Simulation summary

According to r2SCAN, CrRhIr2 [Amm2] has a volume of the unit cell (16 atoms) of 218.1 Å³.